ordered Mg₀.₂₅Cd₀.₂₅Zn₀.₅Se₀.₅S₀.₅ (space group Cm, No. 8); DFT-PBEsol; unit-cell volume (16 atoms) 367.3 Å³